We ran HSE06 + SOC on electrons in rubidium hexafluoroplatinate(IV) [#164] (remark: The electrons are so heavy that they may hop rather than move in bands, which the calculation assumes) and found that its highest power factor over relaxation time (300 K) is 19 ×10¹⁰ W/(m K² s), its highest power factor over relaxation time (600 K) is 17 ×10¹⁰ W/(m K² s) and its highest power factor over relaxation time (900 K) is 15 ×10¹⁰ W/(m K² s).

When conduction electrons in monoclinic Hg2Ge2AsP3 [C2] is calculated with r2SCAN + SOC (remark: The undoped crystal's own electrons and holes change the coefficient by 10 μV/K or more up to 10¹⁸ per cm³ at 600 K and up to 10¹⁸ at 900 K, and the second set's often at heavier doping and lower temperature too. Those values hang on the gap, and on giving electrons and holes the same relaxation time. r2SCAN usually makes a gap too narrow. HSE06 gives these bands a gap of 0.49 eV), the highest power factor over relaxation time (with a coefficient of at least 100 microvolt per K, 600 K) is 1.5 ×10¹⁰ W/(m K² s) and the highest power factor over relaxation time (with a coefficient of at least 100 microvolt per K, 900 K) is 3.4 ×10¹⁰ W/(m K² s).

When holes in Ca4Bi6O13 [Amm2] is calculated with r2SCAN + SOC, the highest power factor over relaxation time (300 K) is 6.9 ×10¹⁰ W/(m K² s), the highest power factor over relaxation time (600 K) is 11 ×10¹⁰ W/(m K² s) and the highest power factor over relaxation time (900 K) is 14 ×10¹⁰ W/(m K² s).

We ran r2SCAN + SOC on electrons in BaSn [Cmcm] (remark: The undoped crystal's own electrons and holes change the coefficient by 10 μV/K or more up to 10²¹ per cm³ at 300 K, up to 10²¹ at 600 K and up to 10²¹ at 900 K, and the second set's often at heavier doping and lower temperature too. Those values hang on the overlap, and on giving electrons and holes the same relaxation time. r2SCAN can close a real gap. HSE06 gives these bands no gap) and found that its highest power factor over relaxation time (300 K) is 1.8 ×10¹⁰ W/(m K² s), its highest power factor over relaxation time (600 K) is 8.8 ×10¹⁰ W/(m K² s) and its highest power factor over relaxation time (900 K) is 15 ×10¹⁰ W/(m K² s).

We ran HSE06 hybrid DFT on electrons in Ge1 In4 S4 [#205] and found that its highest power factor over relaxation time (300 K) is 1.6 ×10¹⁰ W/(m K² s), its highest power factor over relaxation time (600 K) is 4.5 ×10¹⁰ W/(m K² s) and its highest power factor over relaxation time (900 K) is 7.8 ×10¹⁰ W/(m K² s).

We ran r2SCAN + SOC on holes in ZnSc2S4 [Fd-3m] (remark: The undoped crystal's own electrons and holes change the coefficient by 10 μV/K or more up to 10¹⁸ per cm³ at 900 K, and the second set's often at heavier doping and lower temperature too. Those values hang on the gap, and on giving electrons and holes the same relaxation time. r2SCAN usually makes a gap too narrow. HSE06 gives these bands a gap of 1.53 eV) and found that its highest power factor over relaxation time (300 K) is 11 ×10¹⁰ W/(m K² s), its highest power factor over relaxation time (600 K) is 32 ×10¹⁰ W/(m K² s) and its highest power factor over relaxation time (900 K) is 55 ×10¹⁰ W/(m K² s).

We ran HSE06 + SOC on holes in As1 Cd1 Ge1 P1 [#9] and found that its highest power factor over relaxation time (300 K) is 8.2 ×10¹⁰ W/(m K² s), its highest power factor over relaxation time (600 K) is 29 ×10¹⁰ W/(m K² s) and its highest power factor over relaxation time (900 K) is 52 ×10¹⁰ W/(m K² s).

We ran r2SCAN + SOC on electrons in potassium fluoroboratoberyllate [#167] and found that its highest power factor over relaxation time (with a coefficient of at least 100 microvolt per K, 600 K) is 9.6 ×10¹⁰ W/(m K² s).

We ran r2SCAN + SOC on holes in vacancy-ordered double perovskite rubidium hexabromopalladate(IV) (remark: The undoped crystal's own electrons and holes change the coefficient by 10 μV/K or more up to 10¹⁹ per cm³ at 600 K and up to 10²⁰ at 900 K, and the second set's often at heavier doping and lower temperature too. Those values, of which some even have their sign reversed, hang on the gap, and on giving electrons and holes the same relaxation time. r2SCAN usually makes a gap too narrow. HSE06 gives these bands a gap of 1.22 eV) and found that its highest power factor over relaxation time (300 K) is 20 ×10¹⁰ W/(m K² s), its highest power factor over relaxation time (600 K) is 40 ×10¹⁰ W/(m K² s) and its highest power factor over relaxation time (900 K) is 49 ×10¹⁰ W/(m K² s).

When electrons in Ge2 P2 S6 [#7] is calculated with HSE06 + SOC, the highest power factor over relaxation time (300 K) is 7.6 ×10¹⁰ W/(m K² s), the highest power factor over relaxation time (600 K) is 16 ×10¹⁰ W/(m K² s) and the highest power factor over relaxation time (900 K) is 21 ×10¹⁰ W/(m K² s).

When electrons in Li4NCl [R-3m] is calculated with r2SCAN + SOC, the highest power factor over relaxation time (300 K) is 8.7 ×10¹⁰ W/(m K² s), the highest power factor over relaxation time (600 K) is 26 ×10¹⁰ W/(m K² s) and the highest power factor over relaxation time (900 K) is 50 ×10¹⁰ W/(m K² s).

We ran r2SCAN + SOC on electrons in platinum(II) sulfate [#84] (remark: The electrons are so heavy that they may hop rather than move in bands, which the calculation assumes) and found that its highest power factor over relaxation time (300 K) is 9.4 ×10¹⁰ W/(m K² s), its highest power factor over relaxation time (600 K) is 12 ×10¹⁰ W/(m K² s) and its highest power factor over relaxation time (900 K) is 11 ×10¹⁰ W/(m K² s).

When electrons in Si2Se [Cmcm] is calculated with HSE06 + SOC, the highest power factor over relaxation time (300 K) is 7.2 ×10¹⁰ W/(m K² s), the highest power factor over relaxation time (600 K) is 18 ×10¹⁰ W/(m K² s) and the highest power factor over relaxation time (900 K) is 36 ×10¹⁰ W/(m K² s).

We ran r2SCAN + SOC on holes in α'-distrontium silicate [#62] and found that its highest power factor over relaxation time (300 K) is 13 ×10¹⁰ W/(m K² s).

We ran HSE06 + SOC on electrons in Sr2MgWN4 [Pmmn] and found that its highest power factor over relaxation time (300 K) is 6.5 ×10¹⁰ W/(m K² s), its highest power factor over relaxation time (600 K) is 16 ×10¹⁰ W/(m K² s) and its highest power factor over relaxation time (900 K) is 25 ×10¹⁰ W/(m K² s).

We ran HSE06 + SOC on holes in Al1 Cu1 Ge1 S4 [#82] and found that its highest power factor over relaxation time (300 K) is 32 ×10¹⁰ W/(m K² s), its highest power factor over relaxation time (600 K) is 54 ×10¹⁰ W/(m K² s) and its highest power factor over relaxation time (900 K) is 58 ×10¹⁰ W/(m K² s).

When holes in CuP2 [P21/c] is calculated with HSE06 + SOC, the highest power factor over relaxation time (300 K) is 25 ×10¹⁰ W/(m K² s), the highest power factor over relaxation time (600 K) is 64 ×10¹⁰ W/(m K² s) and the highest power factor over relaxation time (900 K) is 91 ×10¹⁰ W/(m K² s).

We ran HSE06 + SOC on electrons in Cu1 S1 Se1 Y1 [#156] and found that its highest power factor over relaxation time (300 K) is 40 ×10¹⁰ W/(m K² s), its highest power factor over relaxation time (600 K) is 82 ×10¹⁰ W/(m K² s) and its highest power factor over relaxation time (900 K) is 120 ×10¹⁰ W/(m K² s).

When holes in Al2 Ge2 Sr1 [#164] is calculated with HSE06 + SOC, the highest power factor over relaxation time (300 K) is 4.4 ×10¹⁰ W/(m K² s), the highest power factor over relaxation time (600 K) is 15 ×10¹⁰ W/(m K² s) and the highest power factor over relaxation time (900 K) is 29 ×10¹⁰ W/(m K² s).

We ran r2SCAN + SOC on holes in Ag2 Ge1 Hg1 S1 Te3 [#8] (remark: The undoped crystal's own electrons and holes change the coefficient by 10 μV/K or more up to 10¹⁹ per cm³ at 600 K and up to 10²⁰ at 900 K, and the second set's often at heavier doping and lower temperature too. Those values, of which some even have their sign reversed, hang on the gap, and on giving electrons and holes the same relaxation time. r2SCAN usually makes a gap too narrow. HSE06 gives these bands a gap of 0.62 eV) and found that its highest power factor over relaxation time (with a coefficient of at least 100 microvolt per K, 300 K) is 6.2 ×10¹⁰ W/(m K² s).

When electrons in Ba1 Be1 O4 Si1 [#8] is calculated with HSE06 + SOC, the highest power factor over relaxation time (300 K) is 2.9 ×10¹⁰ W/(m K² s), the highest power factor over relaxation time (600 K) is 7.9 ×10¹⁰ W/(m K² s) and the highest power factor over relaxation time (900 K) is 14 ×10¹⁰ W/(m K² s).

We ran r2SCAN + SOC on electrons in B12 Br1 Cs3 H12 [#166] and found that its highest power factor over relaxation time (300 K) is 4.7 ×10¹⁰ W/(m K² s), its highest power factor over relaxation time (600 K) is 16 ×10¹⁰ W/(m K² s) and its highest power factor over relaxation time (900 K) is 31 ×10¹⁰ W/(m K² s).

We ran HSE06 + SOC on electrons in Mg2 P2 Zn1 [#156] and found that its highest power factor over relaxation time (300 K) is 16 ×10¹⁰ W/(m K² s), its highest power factor over relaxation time (600 K) is 50 ×10¹⁰ W/(m K² s) and its highest power factor over relaxation time (900 K) is 91 ×10¹⁰ W/(m K² s).

When electrons in ordered CdSn<sub>0.5</sub>Si<sub>0.5</sub>As<sub>2</sub> [#82] is calculated with r2SCAN + SOC (remark: The undoped crystal's own electrons and holes change the coefficient by 10 μV/K or more up to 10¹⁸ per cm³ at 900 K, and the second set's often at heavier doping and lower temperature too. Those values hang on the gap, and on giving electrons and holes the same relaxation time. r2SCAN usually makes a gap too narrow. HSE06 gives these bands a gap of 0.89 eV), the highest power factor over relaxation time (with a coefficient of at least 100 microvolt per K, 900 K) is 4.6 ×10¹⁰ W/(m K² s).

When holes in Cu1 F6 Ta1 [#148] is calculated with r2SCAN + SOC (remark: The undoped crystal's own electrons and holes change the coefficient by 10 μV/K or more up to 10¹⁹ per cm³ at 900 K, and the second set's often at heavier doping and lower temperature too. Those values hang on the gap, and on giving electrons and holes the same relaxation time. r2SCAN usually makes a gap too narrow. HSE06 gives these bands a gap of 2.69 eV; The holes are so heavy that they may hop rather than move in bands, which the calculation assumes), the highest power factor over relaxation time (300 K) is 27 ×10¹⁰ W/(m K² s), the highest power factor over relaxation time (600 K) is 22 ×10¹⁰ W/(m K² s) and the highest power factor over relaxation time (900 K) is 18 ×10¹⁰ W/(m K² s).

When electrons in calcium hafnium oxide [#167] is calculated with HSE06 + SOC, the highest power factor over relaxation time (with a coefficient of at least 100 microvolt per K, 300 K) is 3.1 ×10¹⁰ W/(m K² s) and the highest power factor over relaxation time (with a coefficient of at least 100 microvolt per K, 600 K) is 14 ×10¹⁰ W/(m K² s).

We ran r2SCAN + SOC on holes in Ga1 Pt2 Sb1 Ti2 [#122] (remark: The undoped crystal's own electrons and holes change the coefficient by 10 μV/K or more up to 10¹⁸ per cm³ at 600 K and up to 10¹⁹ at 900 K, and the second set's often at heavier doping and lower temperature too. Those values hang on the gap, and on giving electrons and holes the same relaxation time. HSE06 gives these bands a gap of 1.34 eV) and found that its highest power factor over relaxation time (300 K) is 11 ×10¹⁰ W/(m K² s), its highest power factor over relaxation time (600 K) is 23 ×10¹⁰ W/(m K² s) and its highest power factor over relaxation time (900 K) is 28 ×10¹⁰ W/(m K² s).

When electrons in half-Heusler yttrium palladium bismuthide is calculated with r2SCAN + SOC (remark: The undoped crystal's own electrons and holes change the coefficient by 10 μV/K or more up to 10¹⁹ per cm³ at 300 K, up to 10²⁰ at 600 K and up to 10²⁰ at 900 K, and the second set's often at heavier doping and lower temperature too. Those values, of which some even have their sign reversed, hang on the gap, and on giving electrons and holes the same relaxation time. HSE06 gives these bands a gap of 0.12 eV), the highest power factor over relaxation time (300 K) is 22 ×10¹⁰ W/(m K² s), the highest power factor over relaxation time (600 K) is 55 ×10¹⁰ W/(m K² s) and the highest power factor over relaxation time (900 K) is 92 ×10¹⁰ W/(m K² s).

When electrons in LaYO2 [R-3m] is calculated with r2SCAN + SOC (remark: The undoped crystal's own electrons and holes change the coefficient by 10 μV/K or more up to 10²⁰ per cm³ at 300 K, up to 10²¹ at 600 K and up to 10²¹ at 900 K, and the second set's often at heavier doping and lower temperature too. Those values hang on the overlap, and on giving electrons and holes the same relaxation time. r2SCAN can close a real gap. HSE06 gives these bands no gap), the highest power factor over relaxation time (300 K) is 14 ×10¹⁰ W/(m K² s), the highest power factor over relaxation time (600 K) is 29 ×10¹⁰ W/(m K² s) and the highest power factor over relaxation time (900 K) is 27 ×10¹⁰ W/(m K² s).

We ran HSE06 + SOC on electrons in alpha-Ga2O3 [R-3c] and found that its highest power factor over relaxation time (300 K) is 2.1 ×10¹⁰ W/(m K² s), its highest power factor over relaxation time (600 K) is 5.9 ×10¹⁰ W/(m K² s) and its highest power factor over relaxation time (900 K) is 11 ×10¹⁰ W/(m K² s).

We ran r2SCAN + SOC on holes in Ag1 La1 S1 Se1 [#166] and found that its highest power factor over relaxation time (300 K) is 11 ×10¹⁰ W/(m K² s), its highest power factor over relaxation time (600 K) is 32 ×10¹⁰ W/(m K² s) and its highest power factor over relaxation time (900 K) is 49 ×10¹⁰ W/(m K² s).

We ran r2SCAN + SOC on electrons in Ge2 H2 Na2 O8 Sn1 [#2] and found that its highest power factor over relaxation time (300 K) is 2.7 ×10¹⁰ W/(m K² s), its highest power factor over relaxation time (600 K) is 7.2 ×10¹⁰ W/(m K² s) and its highest power factor over relaxation time (900 K) is 12 ×10¹⁰ W/(m K² s).